{"formula": "Au", "xc": "a learned potential, harmonic, on a structure that the potential relaxed and DFT didn't", "S_vib (298 K, MLIP) [J/(mol K)]": 46.3, "expt.": "standard entropy 11.32 cal/(mol K) (fcc)"}
{"formula": "Al2TiO5", "sg": "No. 2", "xc": "a learned potential, harmonic, on a structure that the potential relaxed and DFT didn't", "S_vib (298 K, MLIP) [J/(mol K)]": 101.6, "expt.": "Al2TiO5 (Cmcm): standard entropy 109.62 J/(mol K) (298 K)"}
{"formula": "CaSO4", "sg": "No. 14", "xc": "a learned potential, harmonic, on a structure that the potential relaxed and DFT didn't", "S_vib (298 K, MLIP) [J/(mol K)]": 113.4, "expt.": "CaSO4 (anhydrite (insoluble), Cmcm): standard entropy 106.69 J/(mol K)"}